Simulation summary

Calculations on orthorhombic La2Pd4Cu3 in Cmce, #64 with r²SCAN yield an electrons per atom (filled shells, Cu 3d) of 9.7 and a band centre from the Fermi level (filled shells, Cu 3d) of -2.71 eV.
With r²SCAN, we obtain for orthorhombic BaAgAuGa2 in Imm2, #44 an electrons per atom (filled shells, Ga 4s) of 1.3, a band centre from the Fermi level (filled shells, Ga 4s) of -6.15 eV, an electrons per atom (filled shells, Ga 4p) of 2.5 and a band centre from the Fermi level (filled shells, Ga 4p) of -2.64 eV.